FeHf5Zn4 (P4/mmm, #123) | DFT (r2SCAN) | formation energy relative to the convex hull 15 meV atom⁻¹ | cohesive energy 4.46 eV per atom | N(EF) 0.37 per eV per atom | unenhanced Sommerfeld coefficient γ 8.8 mJ/(mol K²) | density ρ 11.6 g/cm3 | formation enthalpy with spin-orbit coupling -0.229 eV per atom
Ag2RhY (P4/mmm, #123) | DFT (r2SCAN) | formation energy relative to the convex hull 51 meV atom⁻¹ | cohesive energy 4.21 eV per atom | N(EF) 0.25 per eV per atom | unenhanced Sommerfeld coefficient γ 2.36 mJ/(mol K²) | density ρ 9.27 g/cm3
As3MoNi3 (Pmm2, #25) | PET-MAD, harmonic, at constant volume, on a structure that the potential relaxed and DFT didn't | MLIP harmonic CV(298 K) 163.1 J/(mol K)
Rh3Sn2 (P-3m1, #164) | r²SCAN, harmonic, at constant volume | r2SCAN harmonic phonon heat capacity at 298 K 118.5 J/(mol K)